Simulation summary

Task: estimate the r2SCAN meta-GGA result for Sc<sub>4</sub>GeCBi [Cmcm].
Answer: Fermi-level density of states 0.69 per eV per atom

Q: What does r2SCAN meta-GGA give for LaCu<sub>2</sub>In<sub>5</sub> [Immm]?
A: The Fermi-level density of states is 0.29 per eV per atom.

Task: estimate the r2SCAN meta-GGA result for YMgCuAg [F-43m].
Answer: Fermi-level density of states 0.67 per eV per atom

Q: What does r²SCAN+rVV10 give for TiVSe<sub>4</sub> [P2/m]?
A: The Fermi-level density of states is 0.29 per eV per atom.